We ran r²SCAN on Ca3PdGa3Sn2 in #189 and found that its magnitude of e²qQ/h at the Pd site is 34.5 MHz, its highest NQR transition frequency for Pd is 10.4 MHz, its electric field gradient (EFG) Vzz at gallium nuclei is -5.45 ×10²¹ V/m², its ηQ(Ga) is 0.04, its magnitude of e²qQ/h at the Ga site is 22.5 MHz and its highest NQR transition frequency for Ga is 11.3 MHz.
We ran r²SCAN on Tl2AcOs3O12 in #166 and found that its theoretical E_gap is 0.00 eV.